DFT results

- HfTa4Ir5 (P4/mmm): r2SCAN meta-GGA DOS at EF with SOC 0.73 per eV per atom, binding energy per atom relative to free atoms (SOC included) 7.49 eV atom⁻¹
- Ca2RhGa (R3m): r2SCAN+rVV10 shortest Rh–Ga bond length 2.43 Å, shortest Ca–Rh bond length 3.09 Å, shortest Ca–Ga bond length 3.10 Å
- HfS2 (R-3m), S vacancy, site 6c at 0 0 0.21: r2SCAN+rVV10 with HSE06 band edges (remark: further charges may be stable) (2+/+) thermodynamic transition level above the valence band edge 1.46 eV, (2+/+) thermodynamic transition level below the conduction band edge 0.36 eV
- CuAlF6 (R-3), gap: HSE06, wavelength: 589, thickness: 500: r2SCAN+rVV10 with independent particles and HSE06's gap spread in the absorption edge across light polarizations 0.00 eV, α at λ = 589 nm 0.00 per μm, photovoltaic efficiency limit for an absorber thickness of 500 nm 0.1 %, independent-particle electronic dielectric constant 2.76, Abbe no. 14.7